* trigonal Ga5BAs6 (P3m1, no. 156): DFT (r2SCAN) cell volume (Z = 1) 255.4 Å³
* B2 AgLa: DFT (r2SCAN) cell volume V (2 atoms) 55.58 Å³
* monoclinic Nb2Se3 (P2_1/m, no. 11): DFT (r2SCAN) volume of the unit cell (10 atoms) 206.5 Å³
* hexagonal MoC2 (P6_222, no. 180): DFT (LDA) volume of the unit cell (9 atoms) 76.26 Å³, volume per atom 8.473 Å³
* orthorhombic Hg3MgSe2Te2 (Cmm2, no. 35): PET-OMat-S (machine-learned potential) cell volume V 526.7 Å³, number of atoms in the cell 16
* monoclinic InAl2Cu4BS8 (C2, no. 5): PET-OMAD-S (machine-learned potential) volume of the conventional unit cell 560.3 Å³, number of formula units Z 2, volume per atom 17.51 Å³
* NaLu2PS2 (P-3m1): DFT (r2SCAN) cell volume (6 atoms) 128.9 Å³, volume per atom 21.48 Å³
* monoclinic AgCsAsCl6 (C2, no. 5): DFT (r2SCAN) cell volume V 609.4 Å³, number of atoms in the cell 18, volume per atom 33.86 Å³
* monoclinic SnYF7 (P2_1, no. 4): r2SCAN+rVV10 unit cell volume (18 atoms) 260.3 Å³, volume per atom 14.46 Å³
* rhombohedral NbTaLi2O6 (R3, no. 146): DFT (PBE) volume of the conventional unit cell (hexagonal axes) 325.5 Å³, number of formula units Z 3
* InAlAsSb (Pmm2): PBE+D4 cell volume V (4 atoms) 114.1 Å³
* monoclinic AlHf2Ge2 (C2/m, no. 12): hybrid DFT (HSE06) unit cell volume (10 atoms) 177.7 Å³
* orthorhombic InPt2Mg (Pmm2, no. 25): HISS unit-cell volume (Z = 1) 66.16 Å³
* trigonal BAl2P2As (P3m1, no. 156): DFT (PBEsol) volume of the unit cell (6 atoms) 109.1 Å³, volume per atom 18.19 Å³
* monoclinic C8H6S2 (P2_1/c, no. 14): HSE06+D3(BJ) unit-cell volume (Z = 2) 368.0 Å³
* rock-salt niobium(IV) carbide: DFT (PBEsol) unit cell volume (8 atoms) 88.12 Å³